Formula	Space group	Functional	Remark	Result
marcasite-type ruthenium dinitride	-	HSE06	-	unit cell volume (Z = 2) 52.85 Å³
potassium silver thallium oxide (KAgTl2O2)	#8	HSE06	-	cell volume V 272.6 Å³; number of formula units Z 2; volume per atom 22.72 Å³
Ba2FeNbO6 (barium iron niobate)	#38	CHGNet 0.3.0 (machine-learned potential)	-	unit cell volume (Z = 2) 281.2 Å³
BaCaRh4In2 intermetallic	#10	r²SCAN	-	cell volume 195.7 Å³; number of formula units Z 1; volume per atom 24.46 Å³
ordered In4.5Ga0.5Sn	#47	PET-OMAD-S (machine-learned potential)	doubtful: it relaxed to a cell whose proportions differ from the given one's by over 8%	volume of the unit cell (12 atoms) 302.0 Å³
Ga2Al3PAs4	#44	PBEsol	-	cell volume 446.1 Å³; number of formula units Z 2
CdZn2S2Te	#44	PBEsol	-	unit cell volume 283.6 Å³; number of atoms in the cell 12; volume per atom 23.64 Å³
Be12Mn	I4/mmm	SevenNet-0 (machine-learned potential)	-	unit cell volume (26 atoms) 209.9 Å³
CsKCl2	P4/mmm	PBE	-	cell volume V 133.3 Å³; number of formula units Z 1
strontium actinium boride (SrAcB12)	#225	r²SCAN	-	unit cell volume 590.2 Å³; number of formula units Z 4
HgZnTe2	P3m1	Stillinger-Weber (force field)	-	volume of the unit cell (4 atoms) 123.5 Å³; volume per atom 30.88 Å³
vanadium tantalum carbide (VTa2C2)	#71	PET-OMat-S (machine-learned potential)	-	volume of the unit cell (Z = 2) 121.9 Å³; volume per atom 12.19 Å³
MgSi(PO4)2	#12	r²SCAN	-	volume of the conventional unit cell 239.3 Å³; number of formula units Z 2; volume per atom 9.970 Å³
Cu6AuSn	P-6m2	r²SCAN	-	cell volume (8 atoms) 107.8 Å³
CsKH2	R-3m	r2SCAN+rVV10	-	cell volume (hexagonal axes) 316.2 Å³; number of formula units Z 3
Na2MnGeS4	#82	HSE06	-	cell volume (Z = 2) 386.2 Å³
calcium aluminum nitride (Ca3AlN)	#221	r²SCAN	-	conventional cell volume (Z = 1) 117.2 Å³
Ni12LiAl3 intermetallic	#123	PET-OMat-S (machine-learned potential)	-	conventional cell volume 177.9 Å³; number of formula units Z 1
hafnium zirconium titanium sulfide (Hf2ZrTiS8)	#82	SevenNet-l3i5 (machine-learned potential)	-	unit-cell volume 492.3 Å³; number of atoms in the cell 24
Ba2CoSbO6	#139	r²SCAN	-	volume of the unit cell 267.8 Å³; number of atoms in the cell 20
rhenium boride (Re3B)	#12	r²SCAN	-	unit cell volume (Z = 4) 197.4 Å³
zincblende germanium carbide	#216	r²SCAN	-	volume of the unit cell (8 atoms) 95.52 Å³; volume per atom 11.94 Å³
hexagonal YGaO3	#185	PBEsol	-	volume of the unit cell 366.3 Å³; number of atoms in the cell 30
HfNiAu	Pnma	r²SCAN	-	unit cell volume 194.6 Å³; number of formula units Z 4
defect chalcopyrite zinc thiogallate	-	HSE06+D3	-	unit cell volume 282.5 Å³; number of atoms in the cell 14
Cs2Rb2Se	R-3m	r²SCAN	-	volume of the unit cell (hexagonal axes) 1032 Å³; number of atoms in the cell 15
zirconium oxide (Zr2O)	#58	r²SCAN	-	conventional cell volume 95.28 Å³; number of atoms in the cell 6
YTaN2O	#26	PBEsol	-	unit cell volume (Z = 4) 242.9 Å³
Ti3Mo3Al4 intermetallic	#38	optB88-vdW	-	cell volume 316.9 Å³; number of atoms in the cell 20; volume per atom 15.85 Å³
Na4Cl3Br	Pm-3m	r2SCAN+D3(BJ)-ATM	-	volume of the conventional unit cell 181.5 Å³; number of formula units Z 1
Co2PtMn intermetallic	#47	PBEsol	-	cell volume (4 atoms) 46.61 Å³; volume per atom 11.65 Å³
gallium indium oxide (GaInO3)	#161	PBEsol	-	unit-cell volume (hexagonal axes, 30 atoms) 330.0 Å³